| compound | symmetry | method | result |
|---|---|---|---|
| YMoB4 | No. 55 | DFT (r2SCAN) | total spin moment 0.00 μB/formula unit |
| KTaN2 | No. 33 | r2SCAN+rVV10 | total spin moment 0.00 μB/formula unit |
| SnAsN3 | No. 4 | DFT (r2SCAN) | total magnetic moment 0.00 μB per formula unit |
| ZnH2 | No. 122 | DFT (r2SCAN) | magnetic moment 0.00 μB per formula unit |